{"formula": "ZnSiSb2", "sg": "I-42d", "case": "Zn vacancy", "xc": "HSE06", "transition level ε(0/−) measured from the VBM [eV]": 0.01, "transition level ε(0/−) measured down from the CBM [eV]": 1.16, "transition level ε(−/2−) measured from the VBM [eV]": 0.06, "transition level ε(−/2−) measured down from the CBM [eV]": 1.12}
{"formula": "FrYTe2", "sg": "P63/mmc", "xc": "HISS", "average volume per atom [Å^3/atom]": 40.2}
{"formula": "amorphous 88HfO2-12ZrO2 (mol%)", "xc": "r²SCAN+rVV10", "remark": "a learned potential made the glass; this method failed its lab check; its conductivities tend to be low", "harmonic (Allen-Feldman) thermal conductivity at 100 K [W m⁻¹ K⁻¹]": 0.427, "harmonic (Allen-Feldman) thermal conductivity at 150 K [W m⁻¹ K⁻¹]": 0.596, "harmonic (Allen-Feldman) thermal conductivity at 200 K [W m⁻¹ K⁻¹]": 0.724, "harmonic (Allen-Feldman) thermal conductivity at 250 K [W m⁻¹ K⁻¹]": 0.818, "harmonic (Allen-Feldman) thermal conductivity at 400 K [W m⁻¹ K⁻¹]": 0.970, "harmonic (Allen-Feldman) thermal conductivity at 500 K [W m⁻¹ K⁻¹]": 1.02}
{"formula": "Y2Ni4SnGe3", "sg": "P-4m2", "xc": "r2SCAN", "bandwidth of hyperbolic dispersion [eV]": 0.00, "mean imaginary part of the interband dielectric function from 800 to 2500 nm": 25}
{"formula": "SmPd2Ge2", "sg": "I4/mmm, tetragonal", "xc": "r2SCAN", "orbital-resolved DOS at EF for Sm 5d (eV⁻¹ per Sm atom)": 0.70, "orbital-resolved DOS at EF for Pd 4d (eV⁻¹ per Pd atom)": 0.35, "orbital-resolved DOS at EF for Ge 4s (eV⁻¹ per Ge atom)": 0.049, "orbital-resolved DOS at EF for Ge 4p (eV⁻¹ per Ge atom)": 0.35}
{"formula": "AgCu2Cl6", "sg": "P-1, triclinic", "xc": "r²SCAN+rVV10 shifted to the HSE06 gap", "threshold energy for direct absorption of 10 per micrometer [eV]": 1.89, "ideal solar cell efficiency for a 0.5 μm thick absorber with direct absorption only [%]": 13.1}
{"formula": "film of TiZn2 on AlN(0001)", "xc": "r2SCAN", "specific interfacial energy [J/m2]": 1.92}
{"formula": "C6H5ClIN", "sg": "P212121, orthorhombic", "xc": "r²SCAN+rVV10", "convex hull distance ΔE_hull [meV per atom]": 293, "cohesive energy (E_coh) [eV atom⁻¹]": 4.71, "density [g cm⁻³]": 2.33, "spin-orbit-corrected formation energy per atom [eV atom⁻¹]": -0.031}
{"formula": "P-4m2 AlInP2(100) [zincblende (110)] on Fm-3m HfO2(110)", "xc": "r²SCAN+rVV10 with HSE06 band edges", "hole barrier from AlInP2 into HfO2 [eV]": 3.09, "electron barrier from HfO2 into AlInP2 [eV]": -0.15}
{"formula": "Ce(SO4)(OH)", "sg": "P21/c", "xc": "r²SCAN+U", "electric field gradient (EFG) Vzz at hydrogen nuclei [×10²¹ V/m²]": 4.06, "(Vxx − Vyy)/Vzz at the H site": 0.02, "magnitude of CQ(H) [MHz]": 0.280, "highest H NQR frequency [MHz]": 0.212, "electric field gradient (EFG) Vzz at sulfur nuclei [×10²¹ V/m²]": 1.36, "(Vxx − Vyy)/Vzz at the S site": 0.66}
{"formula": "AgAlGe2O6(110) surface", "sg": "C2/c, monoclinic", "case": "terminated by a half-occupied layer of O, with a half-occupied layer of O and Ag beneath", "xc": "r2SCAN", "calculated band gap at the surface [eV]": 0.62}
{"formula": "MgHf15Ge16", "sg": "Cm", "xc": "r2SCAN", "bulk modulus B0 [GPa]": 131}
{"formula": "Sn4Ge4SeSTe6", "sg": "P-1", "xc": "rSCAN", "calculated lowest direct bandgap [eV]": 0.275}
{"formula": "Y2RhPt", "sg": "Amm2", "xc": "r2SCAN", "intensity reflection coefficient at 450 nm [%]": 55, "intensity reflection coefficient at 550 nm [%]": 54, "intensity reflection coefficient at 633 nm [%]": 56, "intensity reflection coefficient at 650 nm [%]": 56}
{"formula": "CsBiTe2", "sg": "R-3m, rhombohedral", "xc": "HSE06", "calculated min. direct gap [eV]": 1.78, "calculated E_gap with SO coupling [eV]": 0.77}
{"formula": "HgNpSnI6", "sg": "P312, trigonal", "xc": "r²SCAN+rVV10", "convex hull distance ΔE_hull [meV per atom]": 124, "cohesive energy (E_coh) [eV atom⁻¹]": 2.72, "density [g cm⁻³]": 5.40, "spin-orbit-corrected formation energy per atom [eV atom⁻¹]": -0.712}
{"formula": "Gd3WO6(BO3)", "sg": "P63, hexagonal", "case": "at a temperature of 600 K", "xc": "r2SCAN", "a-axis lattice thermal conductivity of a single 100 nm grain [W m⁻¹ K⁻¹]": 1.4, "b-axis κph within one 100 nm crystallite [W m⁻¹ K⁻¹]": 1.4, "intragranular κ_lat along the c axis (grain size 100 nm) [W m⁻¹ K⁻¹]": 1.7}
{"formula": "Np2AmO6", "sg": "P-3m1, trigonal", "xc": "HSE06", "calculated bandgap Eg for a single spin orientation [eV]": 5.34}
{"formula": "monoclinic InVO4", "sg": "C2/m, monoclinic", "case": "iridium-for-vanadium substitution (Ir_V) (site 1 of 2), sublattice concentration 1/4", "xc": "LAK", "calculated largest energy gap near the Fermi level [eV]": 1.355, "calculated energy separation between the highest filled and lowest empty states [eV]": 1.355}
{"formula": "MnInSn", "sg": "Pmmm, orthorhombic", "xc": "HSE06", "enthalpy of formation [eV atom⁻¹]": 0.08}
{"formula": "Mg6GaBi", "sg": "Amm2, orthorhombic", "xc": "r2SCAN", "orbital-resolved DOS at EF for Ga 4s (eV⁻¹ per Ga atom)": 0.095, "orbital-resolved DOS at EF for Ga 4p (eV⁻¹ per Ga atom)": 0.50, "orbital-resolved DOS at EF for Bi 6s (eV⁻¹ per Bi atom)": 0.027, "orbital-resolved DOS at EF for Bi 6p (eV⁻¹ per Bi atom)": 0.34}
{"formula": "1T-SnSe2", "sg": "P-3m1, trigonal", "xc": "r²SCAN + spin-orbit coupling", "remark": "The undoped crystal's own electrons and holes change the coefficient by 10 μV/K or more up to 10¹⁸ per cm³ at 600 K and up to 10¹⁹ at 900 K, and the second set's often at heavier doping and lower temperature too. Those values, of which some even have their sign reversed, hang on the gap, and on giving electrons and holes the same relaxation time. r2SCAN usually makes a gap too narrow. HSE06 gives these bands a gap of 1.21 eV", "undoped Seebeck coefficient α at 600 K (scattering rate ∝ DOS) [uV/K]": -684, "undoped Seebeck coefficient α at 900 K (scattering rate ∝ DOS) [uV/K]": -491}
{"formula": "Pmc21 AlInN2(010) [wurtzite (10-10)] on R-3m MgB9N(0001)", "xc": "r²SCAN+rVV10", "interfacial work of separation [J/m2]": 2.37, "shortest film–substrate distance [angstrom]": 1.46, "interface dipole (ID) [eV]": -0.65}
{"formula": "CuAg3Br2Cl6", "sg": "Cm, monoclinic", "xc": "rev-vdW-DF2", "enthalpy of formation [eV atom⁻¹]": -0.51}